With r²SCAN, we obtain for SrLaAuSn (space group F-43m, No. 216) a shear modulus of 24.9 GPa, a Young's modulus of 64.1 GPa, a Poisson ratio of 0.29, a density of 7.53 g/cm³, a hydrostatic bulk modulus of 50.6 GPa and a universal anisotropy index of 0.08. Calculations on Fe2VSe3 (space group P21/m, No. 11) with r²SCAN yield a shear modulus of 15 GPa and a Young's modulus of 36 GPa. With r²SCAN, we obtain for ferroelectric LiNbO3 (space group R3c) a shear modulus of 67 GPa and a Young's modulus of 169 GPa. Experiment gives it a shear modulus of 68 GPa and a Young's modulus of 170 GPa. With r²SCAN, we obtain for Sc3NiPt2 (space group P-3m1, No. 164) a shear modulus of 44.0 GPa, a Young's modulus of 119 GPa, a Poisson ratio of 0.36, a density of 9.46 g/cm³, a hydrostatic bulk modulus of 138 GPa and a universal anisotropy index of 0.27. With r²SCAN, we obtain for MnFe14Ga (space group Cmmm, No. 65) a shear modulus of 53 GPa and a Young's modulus of 143 GPa. Calculations on BaAg2SiTeS3 (space group P1) with r²SCAN+rVV10 yield a shear modulus of 16.0 GPa, a Young's modulus of 42.1 GPa, a Poisson ratio of 0.31, a density of 5.07 g/cm³, a hydrostatic bulk modulus of 34.9 GPa and a universal anisotropy index of 1.1. Calculations on Sc2InS (space group R-3m, No. 166) with r²SCAN yield a shear modulus of 46.1 GPa, a Young's modulus of 116 GPa, a Poisson ratio of 0.26, a density of 4.71 g/cm³, a hydrostatic bulk modulus of 81.0 GPa and a universal anisotropy index of 1.2. Calculations on Ca3Zr2TaN6 (space group C2/m, No. 12) with r²SCAN yield a shear modulus of 142 GPa, a Young's modulus of 340 GPa, a Poisson ratio of 0.20, a density of 6.14 g/cm³, a hydrostatic bulk modulus of 187 GPa and a universal anisotropy index of 0.06. With r²SCAN, we obtain for ScInSe2 (space group R-3m, No. 166) a shear modulus of 27 GPa and a Young's modulus of 67 GPa. Calculations on CaNi2Zn2 (space group I4/mmm, No. 139) with r²SCAN yield a shear modulus of 27.9 GPa, a Young's modulus of 75.5 GPa, a Poisson ratio of 0.35, a density of 5.90 g/cm³, a hydrostatic bulk modulus of 84.4 GPa and a universal anisotropy index of 0.43. Calculations on Sc4OsCl4 (space group C2/c, No. 15) with r²SCAN yield a shear modulus of 30 GPa and a Young's modulus of 77 GPa. Calculations on NbMn6AlC2 (space group Fm-3m, No. 225) with r²SCAN yield a shear modulus of 84 GPa and a Young's modulus of 212 GPa. With r²SCAN, we obtain for Zr4AlAs (space group P4/mcc) a shear modulus of 76.6 GPa, a Young's modulus of 189 GPa, a Poisson ratio of 0.23, a density of 6.36 g/cm³, a hydrostatic bulk modulus of 117 GPa and a universal anisotropy index of 0.29. With r²SCAN+U, we obtain for Fe4Ge3O12 (space group P1, No. 1) a shear modulus of 65 GPa and a Young's modulus of 171 GPa. With r²SCAN+D4, we obtain for VSe5 (space group Cmcm, No. 63) a shear modulus of 15 GPa and a Young's modulus of 38 GPa. With r²SCAN+rVV10, we obtain for Mg3HgTe4 (space group P-43m, No. 215) a shear modulus of 13 GPa and a Young's modulus of 35 GPa. Calculations on Sc4Pt2Ga (space group R-3m) with r²SCAN yield a shear modulus of 39.6 GPa, a Young's modulus of 106 GPa, a Poisson ratio of 0.34, a density of 7.67 g/cm³, a hydrostatic bulk modulus of 107 GPa and a universal anisotropy index of 0.25. Calculations on Co(VO)2(PO4)2·4H2O (space group P-1) with r²SCAN+U yield a shear modulus of 24.9 GPa, a Young's modulus of 67.7 GPa, a Poisson ratio of 0.36, a density of 2.89 g/cm³, a hydrostatic bulk modulus of 79.1 GPa and a universal anisotropy index of 4.5. With r²SCAN, we obtain for Y3Ga3AlGe2 (space group P-62m, No. 189) a shear modulus of 23.2 GPa, a Young's modulus of 63.3 GPa, a Poisson ratio of 0.36, a density of 5.89 g/cm³, a hydrostatic bulk modulus of 76.2 GPa and a universal anisotropy index of 1.9. With r²SCAN, we obtain for Ba2Ag3Zn4Sn (space group P-4m2, No. 115) a shear modulus of 13.4 GPa, a Young's modulus of 36.9 GPa, a Poisson ratio of 0.38, a density of 6.84 g/cm³ and a hydrostatic bulk modulus of 51.2 GPa. Calculations on SrRu2BP (space group I4mm, No. 107) with r²SCAN yield a shear modulus of 58.0 GPa, a Young's modulus of 145 GPa, a Poisson ratio of 0.25, a density of 6.34 g/cm³, a hydrostatic bulk modulus of 86.2 GPa and a universal anisotropy index of 2.0. Calculations on Co2Ge3 (space group C2/c, No. 15) with r²SCAN yield a shear modulus of 66 GPa and a Young's modulus of 169 GPa. With r²SCAN, we obtain for PtGe3O8 (space group C2/m, No. 12) a shear modulus of 131 GPa and a Young's modulus of 335 GPa. With r²SCAN, we obtain for AlSiCN (space group Pmn21, No. 31) a shear modulus of 160 GPa and a Young's modulus of 386 GPa. With r²SCAN, we obtain for Nb3Sn (space group P42/n, No. 86) a shear modulus of 33 GPa and a Young's modulus of 94 GPa. Experimentally, Nb3Sn (phase not stated) has a Young's modulus of 130 GPa (polycrystal, 4.2 K, filaments in bronze-matrix conductor, separated from composite curve, composite stress-strain curve). Calculations on Hf2TaGe6 (space group C222, No. 21) with r²SCAN yield a shear modulus of 106 GPa, a Young's modulus of 253 GPa, a Poisson ratio of 0.20, a density of 10.6 g/cm³, a hydrostatic bulk modulus of 138 GPa and a universal anisotropy index of 0.15. With r²SCAN, we obtain for Sr2MgF6 (space group P21/c, No. 14) a shear modulus of 24.4 GPa, a Young's modulus of 61.7 GPa, a Poisson ratio of 0.27, a density of 3.92 g/cm³, a hydrostatic bulk modulus of 40.2 GPa and a universal anisotropy index of 0.94. Calculations on Zn4Ge3Se10 (space group I-42d) with r²SCAN+rVV10 yield a shear modulus of 23 GPa and a Young's modulus of 58 GPa. With r²SCAN, we obtain for BaPdSeO6 (space group P312, No. 149) a shear modulus of 44.9 GPa, a Young's modulus of 118 GPa, a Poisson ratio of 0.32, a density of 5.41 g/cm³, a hydrostatic bulk modulus of 105 GPa and a universal anisotropy index of 0.93. With r²SCAN, we obtain for KBBr3 (space group P21/c) a shear modulus of 6 GPa and a Young's modulus of 15 GPa. With r²SCAN, we obtain for Sc3Ir2Ga (space group P4/mmm) a shear modulus of 42.8 GPa, a Young's modulus of 116 GPa, a Poisson ratio of 0.36, a density of 9.46 g/cm³, a hydrostatic bulk modulus of 133 GPa and a universal anisotropy index of 6.1. With r²SCAN, we obtain for Nb3Mn2Co7 (space group R-3m, No. 166) a shear modulus of 75.2 GPa, a Young's modulus of 195 GPa, a Poisson ratio of 0.29, a density of 8.51 g/cm³, a hydrostatic bulk modulus of 156 GPa and a universal anisotropy index of 0.13.